According to r2SCAN meta-GGA, Cr₈Ta₃Hf (P3m1) has an unscreened plasma frequency of 2.92 eV, a vF,rms of 2.66 ×10⁵ m/s, a ρ·λ of 16.7 ×10⁻¹⁶ Ω m², a plasma frequency along the direction where it is lowest of 2.83 eV, a Drude plasma energy (maximum over directions) of 2.97 eV and a product of resistivity and electron mean free path along the most favourable axis of 15.1 ×10⁻¹⁶ Ω m².
According to HSE06 hybrid DFT, CoZn₂MnSe₄ (P4̄2m) (+1.5% uniaxial strain along [001]) has a lowest optical-branch frequency at the BZ center (negative for an imaginary mode) of 64.86 cm⁻¹.
At the r2SCAN meta-GGA level, HgAg₂OCl₂ (Cmc2₁) shows a 4d orbital population per Ag atom (occupied states) of 9.9, a centre of gravity of the occupied Ag 4d states with respect to the top of the valence band of -2.17 eV, a 5d orbital population per Hg atom (occupied states) of 9.7, a centre of gravity of the occupied Hg 5d states with respect to the top of the valence band of -6.13 eV, a 2p orbital population per O atom (occupied states) of 5.1 and a centre of gravity of the occupied O 2p states with respect to the top of the valence band of -3.50 eV.
At the r2SCAN meta-GGA level, Sn₂Au₂La (I4/mmm) shows an interband ε2 at 0.5 eV of 26, an interband ε2 at 0.75 eV of 16, an interband ε2 at 1 eV of 25, an interband ε2 at 1.25 eV of 32, an interband ε2 at 1.5 eV of 27 and an interband ε2 at 2 eV of 20.
According to PBEsol + SOC, CuLaSb₂ (P4/nmm) has a median phonon energy weighted by contribution to the resistivity at 77 K of 12 meV.
At the r2SCAN meta-GGA level, a-Zr₀.₆₇Sc₀.₂₁Hf₀.₁₂O₀.₇₈N₀.₇₅ (remark: a learned potential made the glass) shows an εs of 29.988.
At the r2SCAN+rVV10 level, dimorphite (tetraarsenic trisulfide) shows a formation energy per atom of -0.12 eV/atom.
According to r2SCAN meta-GGA, AlPd₆Mn (P4/mmm) has a calculated band gap Eg of 0.00 eV.
At the r2SCAN meta-GGA level, IrNaK₂F₆ (Fm3̄m) shows an electron effective mass m* of 2.10 m_0.
According to r2SCAN+U, WTi₂O₆ (P2₁/c) has a maximum on-site magnetic moment of 0.86 μ_B, a magnetization of 0.00 T and a min(E_non-FM) − EFM of -33 meV per magnetic atom.
According to r2SCAN+rVV10, a randomly mixed alloy of Cd₀.₆₂₅Fe₀.₃₇₅Se (P6₃mc) has an average first-neighbour Cd–Se interatomic distance of 2.64 angstrom and an average first-neighbour Fe–Se interatomic distance of 2.46 angstrom.
According to DFT (PBEsol), AlAuTi (F4̄3m) has a Poisson's ratio (Hill) of 0.305, a longitudinal wave speed cL in a polycrystal of 5.036 km/s, a transverse sound velocity vt of the polycrystalline aggregate of 2.666 km/s and an elastic-constant Debye temperature TD of 336.2 K.